Calculated properties

| Crystal | Symmetry | Case | Method | Remark | Result |
|---|---|---|---|---|---|
| EuMgPb | Pnma | (001) face, outermost layer Eu, subsurface Pb | DFT (r2SCAN) | - | direction-averaged surface stress (tensile positive) 0.5 N/m |
| Ir$_{3}$Zn | C2/m | 193Ir Mössbauer effect | DFT (r2SCAN) | - | average Mössbauer isomer shift (IS) referenced to iridium metal -0.04 mm/s |
| HfTaV$_{2}$S$_{8}$ | P2/m | - | DFT (LDA) | - | average DOS within approximately ±0.4 eV of the Fermi level 0.597 states/eV per atom; spin polarisation in the vicinity of the Fermi level 44.81 %; max. atomic spin moment m$_{s}$ 1.015 μB |
| C7H9AuN4S2 | P-1 | - | hybrid DFT (HSE06) | - | calculated direct gap E$_{g}$^dir 3.78 eV; calculated SOC-corrected band gap 3.40 eV; calculated minimum direct band gap with spin-orbit coupling 3.55 eV |
| Al2Te3 | R3 | - | r2SCAN+rVV10 | - | volume 31.6 Å3/atom |
| K$_{2}$NaZnF$_{6}$ | Fm$\bar{3}$m | - | DFT (r2SCAN) | - | T$_{Curie}$ 102 K; MFA critical temperature T$_{c}$ 127 K; Weiss temperature θ$_{W}$ 127 K; magnon energy bandwidth 87 meV |
| Ba$_{3}$SnP$_{3}$ | P2$_{1}$/c | - | r2SCAN + SOC | The undoped crystal's own electrons and holes change the coefficient by 10 μV/K or more up to 10¹⁸ per cm³ at 900 K, and the second set's often at heavier doping and lower temperature too. Those values hang on the gap, and on giving electrons and holes the same relaxation time. r2SCAN usually makes a gap too narrow. HSE06 gives these bands a gap of 1.37 eV | intrinsic carrier concentration n$_{i}$ at T = 600 K 5.1e+15 cm⁻³; intrinsic carrier concentration n$_{i}$ at T = 900 K 3.4e+17 cm⁻³ |
| Ba$_{2}$Ir$_{2}$In$_{3}$ | C2/m | - | DFT (r2SCAN) | - | PDOS(E$_{F}$) of barium 5d orbitals per eV per atom of Ba 0.33; PDOS(E$_{F}$) of iridium 5d orbitals per eV per atom of Ir 0.36; PDOS(E$_{F}$) of indium 5s orbitals per eV per atom of In 0.037; PDOS(E$_{F}$) of indium 5p orbitals per eV per atom of In 0.35 |
| a-GeTeSe (atomic ratio Ge:Te:Se = 24:11:65) | - | - | r2SCAN with HSE06's shift | a learned potential made the glass | index of refraction (n) for 1550 nm light 2.633 |
| YPt$_{6}$Ga$_{4}$ | P$\bar{6}$m2 | - | DFT (r2SCAN) | metallic, and in good metals electrons carry most of the heat | B/G ratio 3.94; longitudinal wave velocity 4.15 km/s; S-wave velocity V$_{S}$ 1.80 km/s; average speed of sound 2.04 km/s; θ$_{Debye}$ 239 K; lower limit of lattice thermal conductivity 0.67 W/(m·K) |
| CuMgAlSe$_{3}$ | Cm | - | DFT (r2SCAN) | - | formation energy from the elements -0.97 eV atom⁻¹ |
| Sc$_{6}$As$_{2}$PSe$_{3}$ | C2/m | - | DFT (r2SCAN) | - | bulk modulus K 90 GPa |
| Cs$_{2}$KSb$_{2}$ | C2/c | - | r2SCAN+rVV10 | - | saturation magnetic polarisation J$_{s}$ 0.049 T; spin polarization at the Fermi level -99 % |
| sinoite (Si$_{2}$ON$_{2}$) | - | Si-site Mo | r2SCAN with HSE06 band edges | further charges may be stable | ε(2+/+) − E$_{v}$ 1.15 eV; E$_{c}$ − ε(2+/+) 5.46 eV; ε(+/0) − E$_{v}$ 2.53 eV; E$_{c}$ − ε(+/0) 4.08 eV; ε(0/2−) − E$_{v}$ 5.17 eV; E$_{c}$ − ε(0/2−) 1.43 eV |
| TiTaSe | P4/nmm | - | r2SCAN+rVV10 | - | calculated E$_{g}$ 0.00 eV |
| CdAs$_{2}$ | I4$_{1}$22 | neutral missing As atom, As-rich growth conditions | r2SCAN+rVV10 | - | E$_{f}$ 1.66 eV |